Simulation summary

compound, symmetry, functional, remark, result
wurtzite BeS, -, PET-OMAD-S (machine-learned potential), -, conventional cell volume (Z = 2) 56.80 Å³
HfZr5N6, "P-62m, #189", TM, -, volume of the conventional unit cell (Z = 1) 156.9 Å³
Ir7Ni2, "P-31m, #162", PET-OMat-S (machine-learned potential), -, unit cell volume 124.6 Å³; number of formula units Z 1
Cr2Ga, "I4/mcm, #140", vdW-DF3-opt2, -, volume of the unit cell 154.8 Å³; number of formula units Z 4
tetragonal YNbO4, I41/a, SevenNet-0 (machine-learned potential), -, unit cell volume 308.3 Å³; number of atoms in the cell 24
LaScCu2, "P4/mmm, #123", DFT (PBEsol), -, cell volume V 77.53 Å³; number of atoms in the cell 4; volume per atom 19.38 Å³
CuAg3Ge2S4Te2, "P1, #1", r2SCAN meta-GGA, -, conventional cell volume 288.1 Å³; number of atoms in the cell 12; volume per atom 24.01 Å³
K2AgIn3F12, "R-3m, #166", r2SCAN meta-GGA, -, "unit cell volume (hexagonal axes, 54 atoms) 938.5 Å³"
MgCdSn2Bi4, "I-4, #82", PBEsol+D3(BJ), -, conventional cell volume 576.1 Å³; number of formula units Z 2
InBiO3, "R-3, #148", r2SCAN meta-GGA, -, cell volume (hexagonal axes) 429.9 Å³; number of atoms in the cell 30
Sr2CoPt3Si4, "P-4m2, #115", PET-OMat-S (machine-learned potential), -, volume of the conventional unit cell (10 atoms) 181.1 Å³
W5Nb3, "R32, #155", r2SCAN meta-GGA, -, "cell volume V (hexagonal axes, Z = 3) 405.3 Å³; volume per atom 16.89 Å³"
Ga4As2BiP, I-4, PET-OMAD-S (machine-learned potential), -, unit cell volume 382.4 Å³; number of formula units Z 2; volume per atom 23.90 Å³
MnPb2, "I4/mcm, #140", rev-vdW-DF2, not the ground state, cell volume (12 atoms) 277.5 Å³
PtZnAgSb, "F-43m, #216", SevenNet-0 (machine-learned potential), -, volume of the conventional unit cell 298.0 Å³; number of formula units Z 4
matlockite-type PbFI, -, r2SCAN meta-GGA, -, volume of the conventional unit cell (6 atoms) 166.4 Å³
LiGaO2, "Cmmm, #65", DFT (PBEsol), -, volume of the unit cell 182.5 Å³; number of formula units Z 4
CuGa6AsS5, "P31m, #157", r2SCAN meta-GGA, -, unit cell volume 289.9 Å³; number of formula units Z 1
CdBrI, "P-4m2, #115", DFT-LDA, -, cell volume (6 atoms) 202.0 Å³; volume per atom 33.66 Å³
BaSiBi2, "P2_1, #4", r2SCAN meta-GGA, -, volume of the unit cell 2754 Å³; number of atoms in the cell 80
Na3AgLi2Sb2, "P3m1, #156", HSE06 hybrid DFT, -, unit cell volume 191.4 Å³; number of atoms in the cell 8; volume per atom 23.92 Å³
Pt5Ru, "Cmmm, #65", r2SCAN meta-GGA, -, unit-cell volume (Z = 2) 180.4 Å³
Dy2HgSn, "Fm-3m, #225", r2SCAN meta-GGA, -, unit cell volume (Z = 4) 410.9 Å³
Li2Mo2O7, "P-1, #2", r2SCAN+U+rVV10, -, volume of the unit cell (22 atoms) 249.3 Å³; volume per atom 11.33 Å³